Computed values

DFT (r2SCAN) predicts that Si2(CN2)N2 in #41 has a calculated band gap E_g of 4.9 eV.

hybrid DFT (HSE06) predicts that α-MgH2 has a calculated band gap E_g of 4.8 eV.

hybrid DFT (HSE06) predicts that Ba6In2O in R-3 has a calculated band gap E_g of 0.0 eV.

r²SCAN+rVV10 gives BiInS2 in #3 a calculated band gap E_g of 0.0 eV.